Simulation summary

| Crystal | Symmetry | Functional | Remark | Magnetic moment per atom [μ_B/atom] |
|---|---|---|---|---|
| hexagonal LaCoNi₄ | P-6m2 | DFT-r2SCAN | - | 0.51 |
| cubic Ru₃Sn₃As₄ | Im-3m | DFT-r2SCAN | - | 0.00 |
| hexagonal LiCaPdH₃ | P6₃/m | DFT-r2SCAN | - | 0.00 |
| cubic AgYS₂ | Fd-3m | DFT-r2SCAN | - | 0.00 |
| tetragonal KLaTi₂O₆ | P4/mmm | DFT-r2SCAN | - | 0.00 |
| SnGe2O6 | P312 | DFT-HSE06 | - | 0.00 |
| tetragonal CaCu₂O₂ | I4₁/amd | DFT-r2SCAN | - | 0.00 |
| tetragonal K₂CuF₄ | I4/mmm | DFT-r2SCAN | the magnetic order is undecided | 0.14 |